Calculated properties

| crystal | symmetry | method | theoretical G0W0 band gap without excitonic effects [eV] |
|---|---|---|---|
| LiScO2 | I41/amd | G₀W₀@r2SCAN, before the exciton | 6.77 |
| CsNbO2F2 | P31m | G₀W₀@r2SCAN, before the exciton | 5.54 |
| Cs2SiH2Br4 | I4/mmm | G₀W₀@r2SCAN, before the exciton | 6.40 |
| cubic antiperovskite Mg3PN | - | G₀W₀@r2SCAN, before the exciton | 2.85 |
| NaMg2PCl2 | P-3m1 | G₀W₀@r2SCAN, before the exciton | 4.12 |
| RbBrO3 | R3m | G₀W₀@r2SCAN, before the exciton | 7.02 |
| LaNb3O6 | P-62m | G₀W₀@r2SCAN, before the exciton | 1.95 |
| Li4VO4F | P21 | G₀W₀@r2SCAN, before the exciton | 7.26 |
| RbLiBeF4 | P63 | G₀W₀@r2SCAN, before the exciton | 12.07 |
| RbNa2BO3 | Pmmn | G₀W₀@r2SCAN, before the exciton | 6.48 |
| SrZn(CN2)2 | I-42d | G₀W₀@r2SCAN, before the exciton | 6.04 |